Simulation summary

* Mn2Si in P63/mmc, no. 194: r²SCAN cell volume 75.78 Å³, number of atoms in the cell 6, volume per atom 12.63 Å³